Q: What does G0W0 from r2SCAN (with r2SCAN's spin-orbit coupling added) give for YInSe3 in Cmc21?
A: The theoretical G0W0+SOC direct band gap is 2.54 eV and the smallest vertical gap minus band gap by single-shot GW including spin-orbit effects is 0.00 eV.

Q: What does G0W0 from r2SCAN give for α-cristobalite SiO2 in P41212?
A: The theoretical G0W0+SOC direct band gap is 9.60 eV and the smallest vertical gap minus band gap by single-shot GW including spin-orbit effects is 0.00 eV.

Task: estimate the G0W0 from r2SCAN (with r2SCAN's spin-orbit coupling added) result for KLa2NbO6 in C2/m.
Answer: theoretical G0W0+SOC direct band gap 5.75 eV and smallest vertical gap minus band gap by single-shot GW including spin-orbit effects 0.02 eV

Task: estimate the G0W0 from r2SCAN (with r2SCAN's spin-orbit coupling added) result for Ge3TeSe2 in P3m1.
Answer: theoretical G0W0+SOC direct band gap 0.83 eV and smallest vertical gap minus band gap by single-shot GW including spin-orbit effects 0.20 eV